At the HSE06 level, O vacancy in Pb2Ti3O8 in C2/m (site 8j at 0.09 0.23 0.89) (remark: further charges may be stable) shows an E(2+/+) - E_VBM of 2.40 eV, an E_CBM - E(2+/+) of 0.41 eV, an E(+/0) - E_VBM of 2.71 eV and an E_CBM - E(+/0) of 0.11 eV.
According to r2SCAN, CsPO₂N₂H₄ in No. 96 has a frequency of the highest phonon mode of 3480 cm-1, a highest Γ-point LO phonon wavenumber of 3480 cm-1, a mean vibrational frequency of 962 cm-1, a first-moment Debye temperature of 1845 K, a largest gap in the phonon spectrum of 1718 cm-1 and a zero-point energy of 178.8 meV per atom.
According to r2SCAN, the ZrOs/GaP(001) contact has a γ_int of 0.47 J/m2.
According to r2SCAN shifted to the HSE06 gap, SrGa2P2 in P63/mmc has a refractive index perpendicular to the c axis at 589 nm of 3.61 and a refractive index along the c axis at 589 nm of 3.89.
According to r2SCAN+rVV10, amorphous C:H (26 at.% H, 1.792 g/cm3) (remark: a learned potential made the glass) has a pressure of 0.2 GPa.
At the r2SCAN level, BaAg₇Zn₅ in No. 44 shows a ΔEf of -0.1 eV per atom.
At the HSE06 level, the Va_Ag defect in Ag₂BeSnSe₄ in No. 121 shows an E(0/-) - E_VBM of 0.05 eV and an E_CBM - E(0/-) of 0.67 eV.
At the r2SCAN+rVV10 with HSE06 band edges level, the F4̄3m AlP(100)/F4̄3m CdS(110) interface shows a VBM of AlP relative to CdS of 0.532 eV and a CBM of AlP relative to CdS of 0.687 eV.
At the PBEsol level, the (110) surface of VW3 in Fm-3m (4.4 Å film) shows a calculated bandgap energy of 0.0 eV.
According to r2SCAN+rVV10, Rb₄KBr₅ in No. 71 has an effective mass of electrons of 0.39 m_0.
At the r2SCAN level, Ba₃Ru₂IrO₉ in No. 166 shows a Fermi-level density of states g(EF) in the presence of SOC of 0.20 per eV per atom.
At the r2SCAN level, BaBr2·H2O in Pnma shows an elastic tensor component C44 of 7.5 GPa, an elastic tensor component C55 of 9.1 GPa and an elastic tensor component C66 of 11.3 GPa.
According to Boltzmann equation in PET-MAD, on a structure that the potential relaxed and DFT didn't, with Cu's mass set to 16, CuInO₂ in No. 166 (temperature: 300, mass of: Cu, mass: 16.0) has a direction-averaged lattice thermal conductivity κ_lat at 300 K from the phonon BTE with a machine learning potential and one element's atomic mass altered of 19.94 W m⁻¹ K⁻¹, a maximum directional κ_lat at T = 300 K from the phonon BTE with an ML potential and an artificial mass for one element of 24.27 W m⁻¹ K⁻¹, a smallest eigenvalue of κ_lat (MLIP, phonon BTE, T = 300 K, one element's mass altered) of 17.78 W m⁻¹ K⁻¹, a κL,max/κL,min at 300 K with the mass of one element altered (MLIP, BTE) of 1.37, a directionally averaged lattice thermal conductivity of the isotopically pure crystal at 300 K from the Boltzmann transport equation using a machine-learned interatomic potential, with a modified mass for one element of 20.00 W m⁻¹ K⁻¹ and a mean relative phonon linewidth at 300 K (BTE, machine-learning potential, one element's mass changed) of 1.62 %.
At the r2SCAN level, Zr6MnFe5 in Immm shows a G of 41.2 GPa, a Young modulus of 109 GPa, a negative ratio of transverse to axial strain of 0.32, a density of 7.15 g/cm³, a hydrostatic bulk modulus of 101 GPa and a universal anisotropy of 0.33.
According to r2SCAN shifted to the HSE06 gap, Ba2PrOsO6 in Fm-3m (remark: 4f levels left out) has a static refractive index n(0) of 2.21, an optical dielectric constant of 4.89, a RI at 589 nm of 2.37, a direct absorption edge (α = 1 μm⁻¹) of 2.79 eV, a calculated absorption onset energy minus bandgap of 0.91 eV and a direct absorption edge (α = 10 μm⁻¹) of 2.88 eV.
According to r2SCAN+rVV10, Na4Y3BiTe8 in R-3m has an occupation n_5p per Te atom of 4.8 and an occupied Te 5p band centre relative to the VBM of -1.64 eV.